DFT results

Calculations on Ni6ZnAl8 (R-3) with DFT-r2SCAN yield a color coordinate L* of 74, a CIELAB a* of -3, a b* of 9 and a C* value in CIELAB color space of 10.
Calculations on Sr3Re2O9 (R-3m) with DFT-r2SCAN yield a color coordinate L* of 30, a CIELAB a* of -7, a b* of -22 and a C* value in CIELAB color space of 23.
Calculations on CoIr3 (P4/mmm) with DFT-r2SCAN yield a color coordinate L* of 89, a CIELAB a* of 0.00, a b* of 1 and a C* value in CIELAB color space of 1.
Calculations on Y2Pt3GaSn4 (P-4m2) with DFT-r2SCAN yield a color coordinate L* of 78, a CIELAB a* of 0.00, a b* of 1 and a C* value in CIELAB color space of 1.
With DFT-r2SCAN, we obtain for Ag5TeS6 (C2/m) a color coordinate L* of 69, a CIELAB a* of -3, a b* of -1 and a C* value in CIELAB color space of 3.
Calculations on FeCoNiGa (F-43m) with DFT-r2SCAN yield a color coordinate L* of 77, a CIELAB a* of 4, a b* of -9 and a C* value in CIELAB color space of 10.
With DFT-r2SCAN, we obtain for IrPt3B2 (C2/m) a color coordinate L* of 76, a CIELAB a* of 0.00, a b* of 3 and a C* value in CIELAB color space of 3.
With DFT-r2SCAN, we obtain for Hf5C4N (Immm) a color coordinate L* of 67, a CIELAB a* of 0.00, a b* of 2 and a C* value in CIELAB color space of 2.
With DFT-r2SCAN, we obtain for CaCu2Al2 (P4/nmm) a color coordinate L* of 87, a CIELAB a* of 3, a b* of 7 and a C* value in CIELAB color space of 7.
With DFT-r2SCAN, we obtain for Sc2AgAl8 (P4/mmm) a color coordinate L* of 81, a CIELAB a* of -3, a b* of -3 and a C* value in CIELAB color space of 4.
Calculations on Ag3F (P21/m) with DFT-r2SCAN yield a color coordinate L* of 80, a CIELAB a* of -2, a b* of 32 and a C* value in CIELAB color space of 32.
With DFT-r2SCAN, we obtain for VMn5Al4 (P4/mmm) a color coordinate L* of 75, a CIELAB a* of 0.00, a b* of 0.00 and a C* value in CIELAB color space of 0.00.
With DFT-r2SCAN, we obtain for MoMnB3 (Cmcm) a color coordinate L* of 81, a CIELAB a* of 0.00, a b* of 0.00 and a C* value in CIELAB color space of 0.00.
Calculations on Y2AuSi3 (Fmmm) with DFT-r2SCAN yield a color coordinate L* of 77, a CIELAB a* of -1, a b* of 5 and a C* value in CIELAB color space of 5.
Calculations on CaNiSn2 (P21/m) with DFT-r2SCAN yield a color coordinate L* of 72, a CIELAB a* of 3, a b* of 0.00 and a C* value in CIELAB color space of 3.
With DFT-r2SCAN, we obtain for LaRuAsN (P4/nmm) a color coordinate L* of 66, a CIELAB a* of -1, a b* of -2 and a C* value in CIELAB color space of 2.
Calculations on SrYMg2 (P4/mmm) with DFT-r2SCAN yield a color coordinate L* of 74, a CIELAB a* of 6, a b* of -3 and a C* value in CIELAB color space of 7.
Calculations on Y6Ni2Al (Immm) with DFT-r2SCAN yield a color coordinate L* of 78, a CIELAB a* of 2, a b* of 3 and a C* value in CIELAB color space of 4.
With DFT-r2SCAN, we obtain for WRuB4 (P-6m2) a color coordinate L* of 71, a CIELAB a* of 0.00, a b* of -4 and a C* value in CIELAB color space of 4.
Calculations on Ca2Au2ZnIn3 (Cm) with DFT-r2SCAN yield a color coordinate L* of 80, a CIELAB a* of 0.00, a b* of -4 and a C* value in CIELAB color space of 4.
With DFT-r2SCAN, we obtain for VCo2Zn (Fm-3m) a color coordinate L* of 82, a CIELAB a* of -1, a b* of -6 and a C* value in CIELAB color space of 6.
Calculations on AuSn (Pnma) with DFT-r2SCAN yield a color coordinate L* of 90, a CIELAB a* of -1, a b* of 0.00 and a C* value in CIELAB color space of 1.
Calculations on SrMg5In6 (Cmmm) with DFT-r2SCAN yield a color coordinate L* of 90, a CIELAB a* of 3, a b* of 2 and a C* value in CIELAB color space of 3.
Calculations on V8Mo3 (C2/m) with DFT-r2SCAN yield a color coordinate L* of 81, a CIELAB a* of -1, a b* of 3 and a C* value in CIELAB color space of 3.